{"compound": "Sr2SnCl6", "space_group": "Immm", "method": "r²SCAN+rVV10", "conventional cell volume [Å³]": 497.0, "number of atoms in the cell": 18, "volume per atom [Å³]": 27.61}
{"compound": "ErCuPb", "space_group": "P6_3mc", "method": "PBEsol", "volume of the conventional unit cell [Å³]": 131.3, "number of formula units Z": 2}
{"compound": "Ca4P2BrCl", "space_group": "I-4", "method": "PBEsol", "unit cell volume [Å³]": 530.6, "number of atoms in the cell": 16}
{"compound": "Sc2SbTe", "space_group": "P4/mmm", "method": "PBEsol", "unit cell volume [Å³]": 97.57, "number of formula units Z": 1}
{"compound": "Nb4B3C2", "space_group": "Cmcm", "method": "r2SCAN", "unit cell volume (36 atoms) [Å³]": 383.0, "volume per atom [Å³]": 10.64}
{"compound": "Bi2Se3", "space_group": "Pnma", "method": "PBEsol", "cell volume [Å³]": 548.4, "number of formula units Z": 4, "volume per atom [Å³]": 27.42}
{"compound": "A15 Nb3Sb", "method": "PBEsol", "unit cell volume [Å³]": 143.6, "number of formula units Z": 2, "volume per atom [Å³]": 17.95}
{"compound": "CuNbO3F", "space_group": "P-1", "method": "r2SCAN", "volume of the conventional unit cell (12 atoms) [Å³]": 149.9}
{"compound": "Ir4Sb4Se3S", "space_group": "R3", "method": "PBEsol", "unit cell volume (hexagonal axes) [Å³]": 696.5, "number of formula units Z": 3}
{"compound": "GeTe3I2", "space_group": "P-3m1", "method": "r²SCAN+D4", "unit cell volume (6 atoms) [Å³]": 213.9, "volume per atom [Å³]": 35.65}
{"compound": "PbV2P4O14", "space_group": "P-1", "method": "SevenNet-l3i5 (machine-learned potential)", "unit cell volume [Å³]": 274.5, "number of atoms in the cell": 21}
{"compound": "Sr2TiSnO6", "space_group": "I4/m", "method": "LDA", "unit cell volume [Å³]": 244.4, "number of formula units Z": 2}
{"compound": "lead disulfide", "space_group": "I4/mcm", "method": "LDA", "unit cell volume (Z = 4) [Å³]": 271.6}
{"compound": "Be2GaAlSbAsTe2", "space_group": "P2_1", "method": "r²SCAN+rVV10", "unit-cell volume (Z = 4) [Å³]": 768.6}
{"compound": "Sc2SnS4", "space_group": "C2/m", "method": "r²SCAN+rVV10", "unit cell volume (Z = 4) [Å³]": 643.4}
{"compound": "Rh4SiAs", "space_group": "R-3m", "method": "PET-OMat-S (machine-learned potential)", "conventional cell volume (hexagonal axes) [Å³]": 274.1, "number of atoms in the cell": 18}
{"compound": "GaBAsSb", "space_group": "R3m", "method": "PBE", "unit cell volume (hexagonal axes, Z = 3) [Å³]": 252.8}
{"compound": "InSn2Te", "space_group": "P-3m1", "method": "r2SCAN", "cell volume [Å³]": 293.8, "number of formula units Z": 2, "volume per atom [Å³]": 36.72}
{"compound": "ordered CsBr0.5I0.5", "space_group": "P4/mmm", "method": "PBEsol", "unit cell volume (4 atoms) [Å³]": 166.9, "volume per atom [Å³]": 41.74}
{"compound": "LiIn2S4", "space_group": "Fd-3m", "method": "LDA", "unit cell volume (Z = 8) [Å³]": 1159}
{"compound": "zinc-blende ZnO", "method": "MS2", "unit cell volume [Å³]": 95.07, "number of formula units Z": 4}
{"compound": "NaMgN", "space_group": "P-6m2", "method": "r²SCAN+rVV10", "volume of the conventional unit cell (3 atoms) [Å³]": 45.09}
{"compound": "Ir10Cu2Au16Be12Cd2Al3", "space_group": "Cm", "method": "r2SCAN", "volume of the unit cell [Å³]": 1235, "number of atoms in the cell": 90}
{"compound": "NiAu3In", "space_group": "I4mm", "method": "PBEsol", "conventional cell volume (Z = 2) [Å³]": 164.6}